DFT-r2SCAN predicts that RaNb₂O₆ (P2₁/c) has a volume of 14.4 Å³ per atom.